{"formula": "VP2Se6", "sg": "R3", "xc": "r2SCAN+rVV10", "remark": "has imaginary modes; may be too low, without LO-TO splitting", "highest phonon frequency [cm-1]": 513}
{"formula": "Ba2PdSn3", "sg": "Fmmm", "xc": "r²SCAN", "bulk modulus [GPa]": 43}
{"formula": "Ba2HgAs2", "sg": "Cmc21, orthorhombic", "case": "(001) biaxial strain, ε = -2.4%", "xc": "GW (G₀W₀@r2SCAN)", "computed smallest direct gap [eV]": 0.540}
{"formula": "Mg3Zr2", "sg": "R-3m", "case": "+2% biaxial strain in the (0001) plane", "xc": "r²SCAN", "density of states within about 0.2 eV of the Fermi level [states/eV per atom]": 0.583, "energy relative to the unstrained cell [meV/atom]": 7.275, "mean in-plane stress, positive in tension [GPa]": 2.540}
{"formula": "weberite-type La3TaO7", "xc": "r²SCAN", "electrons per atom (filled shells, La 5d)": 1.1, "band centre from the valence band top (filled shells, La 5d) [eV]": -2.11, "electrons per atom (filled shells, La 4f)": 0.2, "band centre from the valence band top (filled shells, La 4f) [eV]": -1.07, "electrons per atom (filled shells, Ta 5d)": 2.3, "band centre from the valence band top (filled shells, Ta 5d) [eV]": -3.39}
{"formula": "Rb2AgTaTe4", "sg": "Fddd, orthorhombic", "xc": "r2SCAN+rVV10", "field gradient Vzz (Ta) [×10²¹ V/m²]": -3.87, "field gradient's asymmetry (Ta)": 0.24, "quadrupole coupling size (Ta) [MHz]": 297, "highest NQR line (Ta) [MHz]": 63.2, "field gradient Vzz (Te) [×10²¹ V/m²]": 14.1, "field gradient's asymmetry (Te)": 0.41}
{"formula": "L10 NiCu", "case": "600 K", "xc": "r²SCAN", "remark": "metallic, and in good metals electrons carry most of the heat; the lattice part leaves out scattering by electrons, so may be too high", "lattice thermal conductivity [W/(m K)]": 9.9, "isotopically pure lattice thermal conductivity [W/(m K)]": 10, "lattice thermal conductivity in 100 nm grains [W/(m K)]": 9.0, "lattice thermal diffusivity [mm²/s]": 2.6, "isochoric heat capacity [MJ/(m³ K)]": 3.73, "heat capacity weighted anharmonic linewidth percent of frequency": 2.6}
{"formula": "HgCdSTe", "sg": "R3m, rhombohedral", "xc": "SevenNet-0 (machine-learned potential)", "shear modulus (Hill average) [GPa]": 9.21, "Young's modulus (Hill average) [GPa]": 25.56, "elastic constant C11 [GPa]": 51.69, "elastic constant C12 [GPa]": 30.23, "elastic constant C13 [GPa]": 28.39, "elastic constant C33 [GPa]": 61.93}
{"formula": "Ba2Rh3O9", "sg": "I23, cubic", "xc": "r²SCAN", "nearest neighbours (Rh–O) [Å]": 1.96, "nearest neighbours (Ba–O) [Å]": 2.62}
{"formula": "Ti7Pd11In2", "sg": "Imm2, orthorhombic", "xc": "r²SCAN", "computed band gap [eV]": 0.0}
{"formula": "Cu3Zr3Te8", "sg": "R-3m, rhombohedral", "xc": "r²SCAN", "net moment [μB per atom]": 0.0}
{"formula": "Sr4LaO(BO3)3", "sg": "Cm, monoclinic", "xc": "r2SCAN shifted to the HSE06 gap", "refractive index at long wavelengths": 1.71, "electronic permittivity": 2.91, "refractive index at 589 nm": 1.73, "birefringence at long wavelengths": 0.021, "birefringence at 589 nm": 0.022, "Abbe number": 55}